{"formula": "VMnIrGa", "sg": "I-4m2", "xc": "r2SCAN", "Curie Weiss temperature [K]": -1860}
{"formula": "Li2GeS3 (lithium metathiogermanate)", "sg": "Cc, #9", "xc": "MACE-MPA-0 (machine-learned potential)", "shear modulus (Hill average) [GPa]": 15.28, "Young's modulus (Hill average) [GPa]": 39.46, "Poisson's ratio (Hill average)": 0.292, "longitudinal speed of sound in a polycrystal [km/s]": 4.620, "transverse speed of sound in a polycrystal [km/s]": 2.506, "elastic Debye temperature [K]": 302.8}
{"formula": "AgFeCr2O8", "sg": "P-3m1, #164", "xc": "r2SCAN+U shifted to the HSE06 gap", "theoretical onset above band gap [eV]": 0.16, "onset of direct absorption at 10 per μm [eV]": 3.09, "direct absorption at 589 nm [per μm]": 0.00, "efficiency of an ideal solar cell 0.5 μm thick by direct absorption [%]": 14.6}
{"formula": "alpha-alumina", "sg": "R-3c, #167", "case": "Ge_Al-Ge_Al complex", "xc": "r2SCAN", "remark": "some electrons of Ge_Al–Ge_Al(-4) may be the host's own", "metastable transition level above valence band (-3/-4) [eV]": 7.13}
{"formula": "LaTiSbO6", "sg": "P-6c2, #188", "case": "temperature: 300", "xc": "Boltzmann equation in PET-MAD, on a structure that the potential relaxed and DFT didn't", "mean lattice thermal conductivity at 300 K by the Boltzmann equation in a learned potential [W/(m K)]": 6.38, "lattice thermal conductivity in its best direction at 300 K by the Boltzmann equation in a learned potential [W/(m K)]": 6.84, "lattice thermal conductivity in its worst direction at 300 K by the Boltzmann equation in a learned potential [W/(m K)]": 6.15, "ratio of the best direction's lattice thermal conductivity to the worst's at 300 K by the Boltzmann equation in a learned potential": 1.11, "mean lattice thermal conductivity with one isotope of each element at 300 K by the Boltzmann equation in a learned potential [W/(m K)]": 6.42, "mean width of the phonons, as a share of their frequency, at 300 K by the Boltzmann equation in a learned potential [%]": 1.73}
{"formula": "Pm-3m K3AuO(110) on Fm-3m CaSe(100)", "xc": "r2SCAN+rVV10 with HSE06 band edges", "valence offset (film less substrate) [eV]": -0.52, "conduction offset (film less substrate) [eV]": -1.96}
{"formula": "KNaCdP2O7", "sg": "P21/c, #14", "xc": "r2SCAN", "density [g/cm³]": 3.25, "energy above competing phases [meV/atom]": 23, "cohesive energy [eV/atom]": 4.76}
{"formula": "RhBO3", "sg": "R-3c, #167", "case": "at T = 300 K", "xc": "r2SCAN", "lattice thermal conductivity (a) [W/(m K)]": 66, "lattice thermal conductivity (b) [W/(m K)]": 66, "lattice thermal conductivity (c) [W/(m K)]": 58}
{"formula": "BaIrAl3", "sg": "Imma, #74", "xc": "r2SCAN", "reflectance (450 nm) [%]": 50, "reflectance (550 nm) [%]": 48, "reflectance (633 nm) [%]": 48, "reflectance (650 nm) [%]": 48}
{"formula": "Fe2CoAl", "sg": "F-43m, #216", "xc": "r2SCAN", "width of the hyperbolic range of photon energy [eV]": 0.00, "chroma C*": 5, "lightness L*": 80.5, "redness a*": -3, "yellowness b*": 4, "least plasma energy over polarisations [eV]": 6.35}
{"formula": "InGa3Sn3", "sg": "R-3, #148", "xc": "r2SCAN", "interband ε2 (3 eV)": 10, "interband ε2 (5 eV)": 2.1}
{"formula": "Pt8Al", "sg": "I4/mmm, #139", "xc": "r2SCAN", "volume [Å³/atom]": 15.0}